First-principles data

r2SCAN+rVV10 run on Cu3Au(111) bonded to Sn-terminated Zr2SnC(0001) finished: W_sep = 2.30 J/m^2, work of adhesion Wad (at most 2γ_metal) = 2.30 J/m^2, θc = 66 deg, interfacial spacing d = 2.34 Å
r2SCAN+rVV10 run on TlBaYBr6 (space group #163) finished: EFG Vzz (Tl) = 3.88 ×10²¹ V/m², quadrupole asymmetry parameter for thallium = 0.00, EFG Vzz (Ba) = 5.28 ×10²¹ V/m², quadrupole asymmetry parameter for barium = 0.00, magnitude of the Ba quadrupole coupling constant = 30.1 MHz, max. NQR freq. (Ba) = 15.1 MHz
r2SCAN+rVV10 run on K3WOS3Cl (space group Pca21) finished: bulk modulus B = 22 GPa
r2SCAN+rVV10 run on CsRbGeOS2 (space group #12) finished: average Bader volume of Cs = 38.2 Å³, average Bader volume of Rb = 30.4 Å³, average Bader volume of Ge = 11.4 Å³, average Bader volume of O = 19.1 Å³, average Bader volume of S = 37.8 Å³